Nb2Co3Rh3 (space group Fmmm, orthorhombic)
functional: PET-OMat-S (machine-learned potential)
bulk modulus: 217 GPa

C8H10Br2N6Zn (space group P-1, triclinic)
functional: r2SCAN+rVV10
calculated least direct gap: 2.99 eV

GaN(11−20) (wurtzite type)–Al(111) interface
functional: r2SCAN+rVV10 with HSE06 band edges
electron barrier: 0.98 eV
measured: Al on GaN: Schottky barrier for electrons 0.8 eV (n-type, chemically cleaned, air-exposed, SXPS)

CuC6N2H4SCl (space group Ima2)
functional: r2SCAN+rVV10 shifted to the HSE06 gap
calculated onset above band gap: 0.09 eV
onset of direct absorption at 10 per μm: 1.88 eV
efficiency of an ideal solar cell 0.5 μm thick by direct absorption: 25.9 %

BaNiSn2 (space group Cmmm, orthorhombic)
functional: r²SCAN
states at Fermi level with spin-orbit coupling: 0.59 per eV per atom

CaLiAs (space group P-6m2, hexagonal)
functional: HSE
calculated smallest direct gap: 1.819 eV

La22GdThO32Cl8 (space group P4mm)
functional: r²SCAN
magnetic moment: 0.00 μB per atom

Ca2NiZn (space group R3m)
functional: r2SCAN+rVV10
mean Bader charge (Ca): 1.05 e
mean Bader charge (Ni): -1.34 e
mean Bader charge (Zn): -0.75 e

SrCa2(TeO3)3 (space group P21)
functional: r²SCAN
remark: signs depend on the cell's orientation
electrons' part of the Pockels coefficient (r32): -0.50 pm/V
electrons' part of the Pockels coefficient (r22): -0.54 pm/V
electrons' part of the Pockels coefficient (r43): -0.48 pm/V
electrons' part of the Pockels coefficient (r63): 0.10 pm/V
electrons' part of the Pockels coefficient (r52): 0.11 pm/V
electrons' part of the Pockels coefficient (r61): 0.12 pm/V

Ca2GaAl2 (space group C2/m, monoclinic), (0 1 0)-oriented surface, 6.7 Å film
functional: GGA-PBEsol
surface energy: 0.95 J/m²

L12 ThRh3(100) deposited on NaCl-type ThP(100), fit 2
functional: r2SCAN+rVV10
work of separation: 3.81 J/m²
shortest distance across: 2.26 Å
contact potential: 1.98 eV

MgCd3OTe3 (space group Pm)
functional: GGA-PBEsol
lowest optical phonon at the zone centre (negative if imaginary): -40.25 cm⁻¹